Dy₃CrO₆ [R-3, rhombohedral], (21-34) slab | r²SCAN (remark: 4f levels left out) | surface χ (semilocal DFT): 1.18 eV | surface ionization energy (IE) calculated with a semilocal XC functional: 4.08 eV